Simulation summary

Calculations on H$_\text{i}$ in Cs$_{2}$LiAl$_{3}$F$_{12}$ (R$\bar{3}$m, #166) with HSE06 yield a charge-state transition level (+1/-1) referenced to the VBM of 6.76 eV and a charge-state transition level (+1/-1) under the CBM of 2.86 eV. With rVV10, we obtain for TiVPb2S8 (P-3m1) (on the lattice of TiVSn2S8) a net magnetic moment μ of 0.1 μ_B/atom. Calculations on RhNi$_{3}$Cu$_{4}$ (I4/mmm, #139) (at a pressure of 10 GPa) with PBEsol yield a density of electronic states g(E) within roughly 0.2 eV on either side of the Fermi level of 1.430 states/eV per atom, a DOS spin polarization near E$_{F}$ of -35.12 % and a highest spin moment of any atom of 0.374 Bohr magnetons. Calculations on the (100) surface of K2Mo2O7 (P-1) (ending in O over O, from the bulk band edges) with r2SCAN yield an E$_{vac}$ − E$_{VBM}$ of 7.3 eV. Calculations on Yb$_{2}$Fe$_{17}$ (P6$_{3}$/mmc, #194) with r2SCAN yield an ytterbium 5d density of states at the Fermi energy per eV per ytterbium atom of 0.39, an ytterbium 4f density of states at the Fermi energy per eV per ytterbium atom of 2.88 and an iron 3d density of states at the Fermi energy per eV per iron atom of 0.47. Calculations on Sr(VO)$_{2}$(PO$_{4}$)$_{2}$ (Fdd2, #43) with r²SCAN+U yield a mass-specific isochoric heat capacity at 298 K of 0.605 J/g·K. Calculations on hcp Eu with r2SCAN yield a europium 5d density of states at the Fermi energy per eV per europium atom of 0.99 and a europium 4f density of states at the Fermi energy per eV per europium atom of 0.38. With r2SCAN, we obtain for amorphous Si-Al-O-N (cation ratio Si:Al = 92:8, N/(N+O) = 0.74) (remark: a learned potential made the glass) a static k value of 7.860. With r²SCAN+rVV10, we obtain for Y$_{2}$As (Cmcm, #63) an interband contribution to ε$_{2}$ at 0.5 eV of 30, an interband contribution to ε$_{2}$ at 0.75 eV of 31, an interband contribution to ε$_{2}$ at 1 eV of 25, an interband contribution to ε$_{2}$ at 1.25 eV of 20, an interband contribution to ε$_{2}$ at 1.5 eV of 14 and an interband contribution to ε$_{2}$ at 2 eV of 11. With r2SCAN, we obtain for LaCoAsN (P4/nmm, #129) a net magnetic moment μ of 0.1 μ_B/atom. Calculations on MnCo$_{3}$ (Immm, #71) with r2SCAN yield a shear modulus G of 109 GPa, an E-modulus of 273 GPa, a ν of 0.25, a mass density of 8.33 g cm⁻³, a B of 181 GPa and an elastic anisotropy (universal index) of 0.75. With r2SCAN, we obtain for CrPd$_{3}$ (I4/mmm, #139) a plasma energy of 3.75 eV, a √⟨v_F²⟩ of 2.52 ×10⁵ m/s, a ρ·λ of 10.1 ×10⁻¹⁶ Ω m², a lowest plasma frequency ω$_{p}$ of 3.49 eV, an ω$_{p}$,max of 3.88 eV and a ρλ product along the best axis of 9.38 ×10⁻¹⁶ Ω m². With r²SCAN+rVV10, we obtain for NbSe$_{2}$(0001) on NbIr$_{3}$(111) an interface separation energy of 1.99 J m-2, a minimum interfacial distance of 2.51 angstrom and a work function difference (film minus the substrate) of 0.55 eV. Calculations on Ta$_{2}$NbW (P4/mmm, #123) with r2SCAN yield an interband contribution to ε$_{2}$ at 3 eV of 18 and an interband contribution to ε$_{2}$ at 5 eV of 21. With HSE06, we obtain for PuMg2CrH8 (P-3m1) a calculated E$_{gap}$ of 0.0 eV. Calculations on CsCl-type OsSi with LDA yield an E$_{f}$ of -0.4 eV per atom. As measured, OsSi (P213) has a formation enthalpy of -65.2 kJ/mol (298 K). Calculations on K$_{2}$NbCl$_{6}$ (P4/mnc, #128) with r²SCAN+rVV10 yield an average K Bader charge of 0.88 e, an average Nb Bader charge of 2.20 e and an average Cl Bader charge of -0.66 e. With r²SCAN+rVV10, we obtain for C11H12O5 (P1) a d$_{NN}$(H–O) of 1.01 angstrom, a d$_{NN}$(C–H) of 1.08 angstrom, a d$_{NN}$(C–O) of 1.23 angstrom and a shortest C–C distance of 1.39 angstrom. Calculations on Pt$_{2}$TiO$_{6}$ (P4$_{2}$/mnm, #136) with fully quasi-harmonic phonons in HSE06 (with r²SCAN's k-mesh correction) yield a HSE06 fully quasi-harmonic mean linear CTE at 300 K of 3.1 ppm/°C. With r2SCAN, we obtain for the 193Ir nuclear gamma resonance (NGR) spectrum of MgRh$_{4}$Ir$_{3}$ (C2/m, #12) a site-averaged isomer shift δ$_{IS}$ (rel. to Ir metal) of 0.54 mm/s. Calculations on rock-salt HfN (Fm-3m) with r²SCAN, Reuss's bound at 300 K yield a r2SCAN Reuss-averaged bulk modulus at 300 K of 272.7 GPa. Measurements on it find a bulk modulus of 306 GPa (rock salt, from single-crystal elastic constants). With r²SCAN with spin–orbit coupling, we obtain for Sc2Rh5SiB2 (P4/mbm) (remark: The undoped crystal's own electrons and holes change the coefficient by 10 μV/K or more up to 10²¹ per cm³ at 300 K, up to 10²¹ at 600 K and up to 10²¹ at 900 K, and the second set's often at heavier doping and lower temperature too. Those values, of which some even have their sign reversed, hang on the overlap, and on giving electrons and holes the same relaxation time. r2SCAN can close a real gap. HSE06 gives these bands no gap) a thermopower S (undoped, a direction, 300 K) of -15 μV/K, a thermopower S (undoped, a direction, 600 K) of -38 μV/K, a thermopower S (undoped, a direction, 900 K) of -56 μV/K, a thermoelectric power of the undoped crystal parallel to the c axis at 300 K of -10 μV/K, a thermoelectric power of the undoped crystal parallel to the c axis at 600 K of -20 μV/K and a thermoelectric power of the undoped crystal parallel to the c axis at 900 K of -28 μV/K. Calculations on Nd$_{2}$V$_{2}$O$_{4}$(SeO$_{3}$)$_{4}$·H$_{2}$O (C2/c, #15) with r2SCAN yield an E$_{f}$ of -1.9 eV per atom. With r²SCAN+rVV10, we obtain for Ca$_{3}$(BO$_{3}$)P (P6$_{3}$/mmc, #194) an incompressibility of 74 GPa. Calculations on Ba$_{3}$Mn$_{2}$O$_{8}$ (R$\bar{3}$m, #166) (evaluated at temperature T = 300 K) with r²SCAN+U yield a third- to second-order force ratio F$_{3}$/F$_{2}$ in percent at classical thermal displacements of 18, a percentage contribution of four-phonon processes to the scattering of heat-carrying phonons of 38 and a coherences' conductivity κ$_{C}$ as a percentage of total lattice thermal conductivity of 32. Calculations on Sr$_{2}$AcUS$_{6}$ (P2$_{1}$/c, #14) with r²SCAN+rVV10 yield a d$_{NN}$(U–S) of 2.59 angstrom, a d$_{NN}$(Ac–S) of 2.92 angstrom and a d$_{NN}$(Sr–S) of 2.98 angstrom. With r2SCAN, we obtain for YbPtIn$_{4}$ (Cmcm, #63) an interband contribution to ε$_{2}$ at 3 eV of 12 and an interband contribution to ε$_{2}$ at 5 eV of 4.6. With r²SCAN with HSE06 band edges, we obtain for Va$_\text{O}$ in pyrochlore Tm$_{2}$Ti$_{2}$O$_{7}$ (48f (0.42, 0.12, 0.12)) (remark: further charges may be stable) a zero-phonon line for hole capture in charge state 0 of 3.45 eV, a reorganisation energy λ for hole capture by a centre of charge 0 of 0.97 eV, a mean phonon energy E$_{ph}$ for capture of a hole by the 0 charge state of 56 meV, a classical NMP hole-capture barrier (initial charge state 0) of 1.58 eV, a PL peak position for radiative hole capture by the 0 charge state of 2.48 eV and an emission bandwidth at 300 K for hole capture by a center of charge 0 of 0.62 eV. With r2SCAN, we obtain for LaScO$_{2}$ (R$\bar{3}$m, #166) a lowest Γ-point phonon frequency excluding acoustic modes (imaginary reported as negative) of 136.2 cm^-1. Calculations on ScNb2Mn3 (P4/mmm) (at 2 GPa) with r2SCAN (remark: doubtful: the run may have ended in a false, metastable or unconverged electronic or spin state) yield a V/N of 15 A^3/atom. Calculations on Ba$_{3}$Ag$_{2}$Ga$_{4}$ (C2/m, #12) with r2SCAN yield a number of electrons in occupied 5p states per Ba atom of 6.0, a barycentre of the filled part of the Ba 5p band referenced to the Fermi energy of -13.87 eV, a number of electrons in occupied 4d states per Ag atom of 9.8, a barycentre of the filled part of the Ag 4d band referenced to the Fermi energy of -4.99 eV, a number of electrons in occupied 4s states per Ga atom of 1.4 and a barycentre of the filled part of the Ga 4s band referenced to the Fermi energy of -6.09 eV. With r2SCAN, we obtain for ZrNbSnC (P-3m1) a mean interband ε″ (800–2500 nm) of 33.